Computed values

PET-MAD-S 1.6 (machine-learned potential) gives TiTaAl2 (space group P3m1) a volume of the conventional unit cell of 201.6 Å³ and a number of formula units Z of 3.